Computed values

- Sr2Ru2Ge2C (C2/m): r²SCAN n(C 2p) per atom summed over filled states 3.1, occupied C 2p band center relative to the Fermi level -4.01 eV